Calculated properties

[r2SCAN] Hf₃RuAl₃Ge₂ (P6̄2m): ⟨V_Bader⟩(Hf) = 15.1 Å^3, ⟨V_Bader⟩(Ru) = 31.2 Å^3, ⟨V_Bader⟩(Al) = 8.1 Å^3, ⟨V_Bader⟩(Ge) = 25.7 Å^3
[r2SCAN] Mn₂Co₂GaGe (Pmc2₁): ⟨V_Bader⟩(Mn) = 11.1 Å^3, ⟨V_Bader⟩(Co) = 12.7 Å^3, ⟨V_Bader⟩(Ga) = 13.5 Å^3, ⟨V_Bader⟩(Ge) = 15.1 Å^3
[r2SCAN] ordered Rb₃.₅Na₀.₅ZnO₃ (P1̄): ⟨V_Bader⟩(Rb) = 26.0 Å^3, ⟨V_Bader⟩(Na) = 9.4 Å^3, ⟨V_Bader⟩(Zn) = 14.0 Å^3, ⟨V_Bader⟩(O) = 19.4 Å^3
[r2SCAN+rVV10] C₅H₁₅B₁₀IO₂ (P1̄): ⟨V_Bader⟩(C) = 8.6 Å^3, ⟨V_Bader⟩(H) = 9.3 Å^3, ⟨V_Bader⟩(B) = 6.0 Å^3, ⟨V_Bader⟩(O) = 16.3 Å^3, ⟨V_Bader⟩(I) = 50.6 Å^3